Simulation summary

Crystal, Space group, Functional, Distance between the nearest indium and fluorine atoms [Å], Distance between the nearest indium and selenium atoms [Å]
InSeF, C2/m, r2SCAN+rVV10, 2.12, 2.64